Calculated properties

When HgCd4S4Te (space group Imm2, #44) is calculated with DFT-LDA, the cell volume V (20 atoms) is 522.6 Å³. When NiAs-type VS is calculated with DFT-LDA, the cell volume V (Z = 2) is 50.14 Å³. When magnesium zinc sulfide (Mg3ZnS4) (space group Cmmm, #65) is calculated with r2SCAN-L, the cell volume V is 272.8 Å³ and the number of formula units Z is 2. When LiHgTaS4 (space group I-4) is calculated with r2SCAN+rVV10, the cell volume V is 331.7 Å³ and the number of formula units Z is 2. We ran r2SCAN meta-GGA on the Pd-Ag compound Pd2Ag5 (space group C2/m, #12) and found that its cell volume V is 230.9 Å³, its number of formula units Z is 2 and its volume per atom is 16.49 Å³. We ran r2SCAN meta-GGA on MoAu3 (space group R-3m) and found that its cell volume V (hexagonal axes, Z = 3) is 203.3 Å³. We ran r2SCAN+D3(BJ) on Au2SiTe3 (space group Cmc2_1, #36) and found that its cell volume V is 722.1 Å³, its number of formula units Z is 4 and its volume per atom is 30.09 Å³. We ran DFT-LDA on Co4HfZrSi3Ge (space group Amm2) and found that its cell volume V is 261.3 Å³ and its number of formula units Z is 2.